Computed values

| formula | space group | method | result |
|---|---|---|---|
| Janus SnSSe | - | PBE+D3(BJ) | unit cell volume 72.15 Å³; number of formula units Z 1 |
| Ba2SrNpO6 | P21/c | r²SCAN+U | unit cell volume 344.6 Å³; number of atoms in the cell 20; volume per atom 17.23 Å³ |
| Ca1 Ge8 Mg3 O20 | #6 | SevenNet-0 (machine-learned potential) | unit cell volume 341.4 Å³; number of formula units Z 1; volume per atom 10.67 Å³ |
| K4 Li3 Na1 S2 Se2 | #42 | DFT (PBEsol) | unit cell volume (48 atoms) 1131 Å³; volume per atom 23.55 Å³ |